compound & space group & method & remark & result \\
\hline
ScNbPt2Sn2 & Pmn21 & DFT (r2SCAN) & signs depend on the cell's orientation & piezoelectric strain coefficient d$_{15}$ 2.4 pC/N; piezoelectric strain coefficient d$_{24}$ -1.8 pC/N; piezoelectric strain coefficient d$_{31}$ 0.7 pC/N; piezoelectric strain coefficient d$_{32}$ -1.1 pC/N; piezoelectric strain coefficient d$_{33}$ 0.3 pC/N \\
silver cobalt rhodium fluoride AgCoRhF$_6$ & P312 & r2SCAN+U and HSE06 & signs depend on the cell's orientation & piezoelectric strain coefficient d$_{14}$ 3.4 pC/N; piezoelectric strain coefficient d$_{22}$ 2.0 pC/N \\
ZnNi$_2$AsO$_6$ & P1 & r2SCAN+U and HSE06 & signs depend on the cell's orientation & piezoelectric strain coefficient d$_{31}$ -1.3 pC/N; piezoelectric strain coefficient d$_{32}$ -1.8 pC/N; piezoelectric strain coefficient d$_{33}$ -0.3 pC/N; piezoelectric strain coefficient d$_{34}$ -3.5 pC/N; piezoelectric strain coefficient d$_{35}$ -0.6 pC/N; piezoelectric strain coefficient d$_{36}$ -0.1 pC/N \\
Y3WO7 & C2221 & r2SCAN+U and HSE06 & signs depend on the cell's orientation & piezoelectric strain coefficient d$_{14}$ -0.8 pC/N; piezoelectric strain coefficient d$_{25}$ 0.2 pC/N; piezoelectric strain coefficient d$_{36}$ 0.2 pC/N \\